{"compound": "LiNbO3-type ZnSnO3", "space_group": "R3c", "system": "electrons", "method": "HSE06 + SOC", "Seebeck coefficient at 900 K (doping 1e+18 per cm³) [μV/K]": -454, "Seebeck coefficient at 900 K (doping 1e+19 per cm³) [μV/K]": -260, "Seebeck coefficient at 900 K (doping 1e+20 per cm³) [μV/K]": -99}